Computed values

formula  symmetry  functional  calculated Eg,dir − Eg (G0W0+SOC) [eV]
Al2MgGeN4  No. 121  G₀W₀@r2SCAN (with r2SCAN's spin-orbit coupling added)  0.00